Computed values

Crystal & Space group & Functional & Result & experiment \\
\hline
BaTiCuAs2 & I-4m2 & r2SCAN & shear modulus 33.1 GPa; modulus of elasticity in tension 84.2 GPa; Poisson's ratio ν 0.27; crystallographic density Dx 5.86 g/cm^3; bulk modulus 61.5 GPa; universal anisotropy index A^U 0.17 & - \\
SrCuSbSe3 & P2_1/m & r2SCAN+rVV10 & shear modulus 26.2 GPa; modulus of elasticity in tension 66.6 GPa; Poisson's ratio ν 0.27; crystallographic density Dx 5.58 g/cm^3; bulk modulus 48.2 GPa; universal anisotropy index A^U 0.69 & - \\
wolframite indium tantalate & - & r2SCAN+rVV10 & shear modulus 77 GPa; modulus of elasticity in tension 203 GPa & - \\
Zn2Sn2AsP3 & C2 & r2SCAN & shear modulus 41.5 GPa; modulus of elasticity in tension 104 GPa; Poisson's ratio ν 0.25; crystallographic density Dx 4.79 g/cm^3; bulk modulus 70.6 GPa; universal anisotropy index A^U 0.56 & - \\
BaPbSn intermetallic & P2/m & r2SCAN+rVV10 & shear modulus 20 GPa; modulus of elasticity in tension 51 GPa & - \\
La6Ge3S14 & P3 & r2SCAN & shear modulus 31.1 GPa; modulus of elasticity in tension 80.2 GPa; Poisson's ratio ν 0.29; crystallographic density Dx 4.51 g/cm^3; bulk modulus 64.0 GPa; universal anisotropy index A^U 0.10 & La6Ge3S14 (Dy6Ge2.5S14 type, P63): density = 4.6 g/cm³ (X-ray density) \\
mercury zinc tin telluride HgZnSnTe4 & P-42_1m & r2SCAN+rVV10 & shear modulus 16 GPa; modulus of elasticity in tension 40 GPa & - \\
calcium lanthanum selenide CaLa6Se8 & Fm-3m & r2SCAN+rVV10 & shear modulus 33.7 GPa; modulus of elasticity in tension 86.2 GPa; Poisson's ratio ν 0.28; crystallographic density Dx 5.64 g/cm^3; bulk modulus 65.1 GPa; universal anisotropy index A^U 2.1 & - \\